TlCeCuS3 in Cmcm was studied in r2SCAN shifted to the HSE06 gap, where its theoretical onset above band gap equals 0.17 eV, its onset of direct absorption at 10 per μm equals 2.09 eV, its direct absorption at 589 nm equals 10 per μm and its efficiency of an ideal solar cell 0.5 μm thick by direct absorption equals 25.4 %.
Within r2SCAN+rVV10, BiZn3 in P-3 is found to have a volume of 19.5 Å³/atom.
K2CdCl2Br2 in I4/mmm was studied in DFT (r2SCAN), where its volume equals 31.7 Å³/atom.
Au3LiNa2 in P63/mmc was studied in DFT (r2SCAN) (remark: metallic, and in good metals electrons carry most of the heat), where its bulk over shear modulus equals 2.35, its longitudinal sound speed equals 3.10 km/s, its transverse sound speed equals 1.61 km/s, its mean sound speed equals 1.81 km/s, its Debye temperature equals 201 K and its minimum lattice thermal conductivity equals 0.49 W/(m K).